When ordered In0.625Ga0.375Te (#5) is calculated with PET-OMAD-S (machine-learned potential), the unit cell volume (32 atoms) is 939.5 Å³.
We ran r²SCAN+D3 on MgTeO3·6H2O (#146) and found that its cell volume (hexagonal axes) is 607.9 Å³ and its number of formula units Z is 3.
We ran PET-OMat-S (machine-learned potential) on FeAg2Cu3Sn6 (P3m1) and found that its unit cell volume (Z = 1) is 249.2 Å³.
When MgFePd6 (#42) is calculated with PBEsol, the conventional cell volume (32 atoms) is 462.5 Å³.